r2SCAN+U+rVV10 predicts that CrNp2Cl8 (No. 12) has an electron mass within layers of 28 m_e, an electron density of states mass of 9.1 m_e, an effective density of conduction states at 300 K of 6.9e+20 per cm³, a distance to the next conduction band of its spin of 0.92 eV, a distance to the conduction bottom of the other spin of 0.22 eV and a hole mass of 4.7 m_e. r2SCAN+rVV10 gives C8H7CuO2S (Pc) an electron mass within layers of 0.78 m_e, an electron density of states mass of 1.5 m_e, an effective density of conduction states at 300 K of 4.7e+19 per cm³, a distance to the next conduction band of 0.31 eV, a hole mass of 0.90 m_e and a hole mass within layers of 0.60 m_e.